DFT results

MACE-MPA-0 (machine-learned potential) run on Ge₂SbTeSe₂ [Pm] (remark: doubtful: it includes the strain energy of another functional's geometry) finished: ΔE_mix vs. P21/m Ge₂SbSe₃ and P21/m Ge₂SbTe₃ = 5.070 meV atom⁻¹